Calculated properties

Compound	Symmetry	Functional	Remark	Result
amorphous Ge9Se75S16	-	r2SCAN+rVV10	a learned potential made the glass; this method failed its lab check; its conductivities tend to be low	Allen-Feldman thermal conductivity (600 K) 0.130 W/(m K)
thulium formate	R3m	DFT-r2SCAN	-	highest polar longitudinal frequency 3081 cm-1